Computed values

PBEsol+SOC gives infinite-layer NiO₂Sr (remark: another spin order may be lower) a net moment of 0.54 μB/formula unit.

DFT (PBEsol) gives potassium metaniobate (KNbO₃) (C2/c, no. 15) a net moment of 0.00 μB/formula unit.

r2SCAN meta-GGA gives Co₃In₃Ni₄ (P2/m, no. 10) (remark: another spin order may be lower) a net moment of 6.86 μB/formula unit.

r²SCAN+rVV10 predicts that Ag₃LiSe₂ (Pn3̄m, no. 224) has a net moment of 0.00 μB/formula unit.